{"formula": "cubic ordered Al₀.₂₅Ga₀.₇₅P", "sg": "P4̄3m, no. 215", "xc": "optB88-vdW", "volume of the conventional unit cell (8 atoms) [Å³]": 168.0}
{"formula": "monoclinic Al₄Li₃NaO₈", "sg": "C2, no. 5", "xc": "DFT-PBEsol", "volume of the conventional unit cell [Å³]": 354.4, "number of atoms in the cell": 32}
{"formula": "Pt4Ni3PdAu4Al4", "sg": "I4mm", "xc": "DFT-r2SCAN", "volume of the conventional unit cell [Å³]": 460.2, "number of formula units Z": 2, "volume per atom [Å³]": 14.38}
{"formula": "Ba5Ru4O15", "sg": "R-3m", "xc": "DFT-r2SCAN", "volume of the conventional unit cell (hexagonal axes) [Å³]": 1058, "number of atoms in the cell": 72}
{"formula": "Mg3Pd3Zn2", "sg": "Immm", "xc": "DFT-PBEsol", "volume of the conventional unit cell [Å³]": 242.5, "number of atoms in the cell": 16}
{"formula": "tetragonal TiZrSr₂O₆", "sg": "P4/mmm, no. 123", "xc": "DFT-PBE", "volume of the conventional unit cell [Å³]": 134.7, "number of formula units Z": 1, "volume per atom [Å³]": 13.47}
{"formula": "orthorhombic Sn₂CuAg₅", "sg": "Pmm2, no. 25", "xc": "DFT-PBEsol", "volume of the conventional unit cell (8 atoms) [Å³]": 140.0}
{"formula": "CaY2H4O2", "sg": "Imm2", "xc": "DFT-r2SCAN", "volume of the conventional unit cell (Z = 2) [Å³]": 226.4}
{"formula": "tetragonal Cd₃Pb₂SeTe₄", "sg": "I4mm, no. 107", "xc": "DFT-PBEsol", "volume of the conventional unit cell [Å³]": 575.7, "number of formula units Z": 2, "volume per atom [Å³]": 28.79}
{"formula": "tetragonal VGaCu₂Se₄", "sg": "I4̄, no. 82", "xc": "DFT-PBEsol", "volume of the conventional unit cell [Å³]": 342.1, "number of atoms in the cell": 16, "volume per atom [Å³]": 21.38}
{"formula": "Zr2Co2BiSb", "sg": "P-4m2", "xc": "PET-OMat-S (machine-learned potential)", "volume of the conventional unit cell [Å³]": 117.1, "number of formula units Z": 1}
{"formula": "NiZn5", "sg": "P-62m", "xc": "DFT-r2SCAN", "volume of the conventional unit cell [Å³]": 78.18, "number of formula units Z": 1}
{"formula": "rhombohedral Zn₅Cu", "sg": "R32, no. 155", "xc": "DFT-PBEsol", "volume of the conventional unit cell (hexagonal axes, 18 atoms) [Å³]": 238.1}
{"formula": "triclinic Sn₂SrBa₃Te₆", "sg": "P1, no. 1", "xc": "DFT-HSE06", "remark": "doubtful: the cells may differ in a second way, such as a distortion that only some of them made, so their differences needn't come from the stated change", "volume of the conventional unit cell [Å³]": 480.7, "number of formula units Z": 1}
{"formula": "orthorhombic K₂CsH₂F", "sg": "Immm, no. 71", "xc": "DFT (LDA)", "volume of the conventional unit cell (12 atoms) [Å³]": 268.3, "volume per atom [Å³]": 22.36}
{"formula": "monoclinic PdAg₅Pt₂Mg₄", "sg": "Cm, no. 8", "xc": "MACE-MPA-0 (machine-learned potential)", "volume of the conventional unit cell (24 atoms) [Å³]": 413.8}
{"formula": "tetragonal Ni₂Lu₅Sb", "sg": "I4/mcm, no. 140", "xc": "r2SCAN+rVV10", "volume of the conventional unit cell (Z = 4) [Å³]": 704.6}
{"formula": "orthorhombic Al₃ScLa₂O₉", "sg": "Cmmm, no. 65", "xc": "DFT-PBE", "volume of the conventional unit cell [Å³]": 317.3, "number of atoms in the cell": 30}
{"formula": "orthorhombic Ni₂PtGeSi₂", "sg": "Pmm2, no. 25", "xc": "DFT-r2SCAN", "volume of the conventional unit cell [Å³]": 157.0, "number of atoms in the cell": 12}
{"formula": "cubic Al₁₂Si", "sg": "Im3̄, no. 204", "xc": "DFT-r2SCAN", "volume of the conventional unit cell [Å³]": 430.8, "number of atoms in the cell": 26, "volume per atom [Å³]": 16.57}
{"formula": "cubic Rh₄Hf₄Sb₃As", "sg": "P4̄3m, no. 215", "xc": "SevenNet-l3i5 (machine-learned potential)", "volume of the conventional unit cell (12 atoms) [Å³]": 246.6}
{"formula": "trigonal ordered In₀.₂₅Ga₀.₇₅As", "sg": "P3m1, no. 156", "xc": "vdW-DF3-opt1", "volume of the conventional unit cell (8 atoms) [Å³]": 194.5, "volume per atom [Å³]": 24.31}
{"formula": "trigonal ordered Cd₀.₈₇₅Zn₀.₁₂₅Te", "sg": "P3m1, no. 156", "xc": "SG4", "volume of the conventional unit cell (16 atoms) [Å³]": 535.0}
{"formula": "triclinic Sn₃Mg₄GeN₈", "sg": "P1, no. 1", "xc": "DFT-HSE06", "volume of the conventional unit cell [Å³]": 212.2, "number of atoms in the cell": 16}
{"formula": "trigonal diniobium carbide (Nb₂C)", "sg": "P3̄m1, no. 164", "xc": "optB88-vdW", "volume of the conventional unit cell [Å³]": 42.48, "number of atoms in the cell": 3}
{"formula": "cubic AlZr₆Si", "sg": "Pm3̄, no. 200", "xc": "DFT-r2SCAN", "volume of the conventional unit cell (8 atoms) [Å³]": 165.6}
{"formula": "Pd6CuAl2", "sg": "Fmmm", "xc": "PET-OMAD-S (machine-learned potential)", "volume of the conventional unit cell [Å³]": 499.0, "number of formula units Z": 4}
{"formula": "orthorhombic lithium antimonate (LiSbO₃)", "sg": "Pnna, no. 52", "xc": "DFT-PBE", "volume of the conventional unit cell [Å³]": 226.2, "number of atoms in the cell": 20}
{"formula": "orthorhombic Al₂CuSiP₃Se", "sg": "Pmn2₁, no. 31", "xc": "DFT-r2SCAN", "volume of the conventional unit cell [Å³]": 316.5, "number of formula units Z": 2}
{"formula": "triclinic C₁₄H₁₄Au₂Cl₂FeO₂", "sg": "P1̄, no. 2", "xc": "r2SCAN+rVV10", "volume of the conventional unit cell [Å³]": 763.0, "number of formula units Z": 2, "volume per atom [Å³]": 10.90}
{"formula": "monoclinic germanium dioxide (GeO₂)", "sg": "C2/c, no. 15", "xc": "DFT-r2SCAN", "volume of the conventional unit cell [Å³]": 1108, "number of formula units Z": 28}
{"formula": "cubic Ni₆PtFe", "sg": "Fm3̄m, no. 225", "xc": "MACE-MPA-0 (machine-learned potential)", "volume of the conventional unit cell [Å³]": 376.7, "number of formula units Z": 4, "volume per atom [Å³]": 11.77}